Computed values

Calculations on Ni$_5$Zn$_3$ (space group Cmmm, no. 65) with r2SCAN yield a ρλ along the worst axis of 13.1 ×10⁻¹⁶ Ω m² and a current spin polarization of 36 %.
Calculations on HfNi$_2$B$_4$ (space group Immm, no. 71) with r2SCAN yield a ρλ along the worst axis of 18.1 ×10⁻¹⁶ Ω m² and a current spin polarization of 9 %.
Calculations on Pd4Zn5Al (space group C2/m) with r2SCAN yield a ρλ along the worst axis of 13.7 ×10⁻¹⁶ Ω m².
Calculations on Ba2MgAl2 (space group C2/m) with r2SCAN yield a ρλ along the worst axis of 46.6 ×10⁻¹⁶ Ω m².
With r2SCAN, we obtain for Nb6Mo5Cu (space group Immm) a ρλ along the worst axis of 13.0 ×10⁻¹⁶ Ω m².
Calculations on Zr$_6$CoSb$_2$ (space group P$\bar{6}$2m, no. 189) with r2SCAN yield a ρλ along the worst axis of 49.2 ×10⁻¹⁶ Ω m².
Calculations on Ag$_3$Zn$_2$Al$_2$ (space group P$\bar{1}$, no. 2) with r2SCAN yield a ρλ along the worst axis of 13.6 ×10⁻¹⁶ Ω m².
With r2SCAN, we obtain for Ca$_4$Mg$_3$In$_2$ (space group P$\bar{3}$m1, no. 164) a ρλ along the worst axis of 25.2 ×10⁻¹⁶ Ω m².
With r2SCAN, we obtain for RhPt$_6$Cu (space group C2/m, no. 12) a ρλ along the worst axis of 9.01 ×10⁻¹⁶ Ω m² and a current spin polarization of 19 %.
With r2SCAN, we obtain for Pd5AgP (space group P4/mmm) a ρλ along the worst axis of 13.3 ×10⁻¹⁶ Ω m².
Calculations on LaScAs (space group P4/nmm) with r²SCAN+rVV10 yield a ρλ along the worst axis of 44.5 ×10⁻¹⁶ Ω m² and a current spin polarization of 59 %.
Calculations on Ru$_4$Al$_3$Ge (space group Pmmm, no. 47) with r2SCAN yield a ρλ along the worst axis of 8.33 ×10⁻¹⁶ Ω m².
Calculations on La$_3$Rh$_4$Sb$_4$ (space group Immm, no. 71) with r2SCAN yield a ρλ along the worst axis of 44.1 ×10⁻¹⁶ Ω m².
With r2SCAN, we obtain for ScZr$_3$Ir$_2$ (space group Pmc2$_1$, no. 26) a ρλ along the worst axis of 24.2 ×10⁻¹⁶ Ω m².
With r2SCAN, we obtain for PuRhGa (space group P-62m) a ρλ along the worst axis of 37.3 ×10⁻¹⁶ Ω m².
Calculations on ScVSi (space group Pnma, no. 62) with r2SCAN yield a ρλ along the worst axis of 959 ×10⁻¹⁶ Ω m².
Calculations on Y3Pd7Ge4 (space group C2/m) with r2SCAN yield a ρλ along the worst axis of 28.8 ×10⁻¹⁶ Ω m².
Calculations on Rh$_5$B$_2$ (space group C2/c, no. 15) with r2SCAN yield a ρλ along the worst axis of 16.1 ×10⁻¹⁶ Ω m².
Calculations on LaAuSb$_2$ (space group P4/nmm, no. 129) with r²SCAN+rVV10 yield a ρλ along the worst axis of 148 ×10⁻¹⁶ Ω m².
With r2SCAN, we obtain for Co$_3$NiRh$_4$ (space group I4/mmm, no. 139) a ρλ along the worst axis of 8.22 ×10⁻¹⁶ Ω m² and a current spin polarization of 21 %.
With r2SCAN, we obtain for Hf$_2$TiRh$_3$ (space group P$\bar{3}$m1, no. 164) a ρλ along the worst axis of 7.11 ×10⁻¹⁶ Ω m².
With r²SCAN+rVV10, we obtain for Y5Bi3 (space group P63/mcm) a ρλ along the worst axis of 39.9 ×10⁻¹⁶ Ω m² and a current spin polarization of 30 %.
With r2SCAN, we obtain for Ca$_2$MgZn$_3$Sn$_4$ (space group P$\bar{4}$m2, no. 115) a ρλ along the worst axis of 144 ×10⁻¹⁶ Ω m².
Calculations on La$_2$Rh$_6$As$_3$ (space group P$\bar{6}$2m, no. 189) with r2SCAN yield a ρλ along the worst axis of 79.2 ×10⁻¹⁶ Ω m² and a current spin polarization of 59 %.
Calculations on Pd$_3$Ge (space group I4/mcm, no. 140) with r2SCAN yield a ρλ along the worst axis of 60.8 ×10⁻¹⁶ Ω m².
Calculations on Fe$_5$GaAl$_2$ (space group I4/mmm, no. 139) with r2SCAN yield a ρλ along the worst axis of 11.4 ×10⁻¹⁶ Ω m² and a current spin polarization of 72 %.
With r2SCAN, we obtain for LaCuAu (space group P$\bar{6}$m2, no. 187) a ρλ along the worst axis of 16.6 ×10⁻¹⁶ Ω m².
Calculations on La$_2$Pd$_3$Au (space group Fmmm, no. 69) with r2SCAN yield a ρλ along the worst axis of 28.6 ×10⁻¹⁶ Ω m².
With r2SCAN, we obtain for scandium monoxide (ScO) (space group Pmmn, no. 59) a ρλ along the worst axis of 77.1 ×10⁻¹⁶ Ω m².
With r²SCAN+rVV10, we obtain for In$_3$Se (space group Imm2, no. 44) a ρλ along the worst axis of 26.4 ×10⁻¹⁶ Ω m².
With r2SCAN, we obtain for V$_4$W$_2$Al$_3$ (space group P$\bar{1}$, no. 2) a ρλ along the worst axis of 22.1 ×10⁻¹⁶ Ω m².
With r2SCAN, we obtain for costibite CoSbS (space group Pmn21) a ρλ along the worst axis of 691 ×10⁻¹⁶ Ω m².